Q: What does PBEsol give for HfV3O8 [Pmmm] (remark: another spin order may be lower)?
A: The total magnetic moment is 3.0 μB per formula unit.

Q: What does HSE06 give for CuGd2O4 [I4/mmm] (remark: other calculations of this phase find no net moment)?
A: The magnetic moment per formula unit is 15.00 μB.

Task: estimate the AM05 result for perovskite KCoF3 [Pm-3m] (remark: in its own antiferromagnetic order).
Answer: net magnetic moment 0.00 μB per formula unit

Q: What does r2SCAN+rVV10 give for Cs2MgTe2O6 [C2]?
A: The total spin moment is 0.00 μB per formula unit.

Task: estimate the r2SCAN result for V2GeN [P6_3/mmc].
Answer: magnetic moment 0.00 μB per formula unit

Q: What does r2SCAN+rVV10 give for ZrSbSe2 [P-3m1]?
A: The total magnetic moment is 0.00 μB per formula unit.

Q: What does r2SCAN give for Pt2RaO6 [P-31m]?
A: The net magnetic moment is 0.00 μB per formula unit.

Task: estimate the r2SCAN result for FeLiSe2 [Pna2_1].
Answer: total spin moment per formula unit 0.00 μB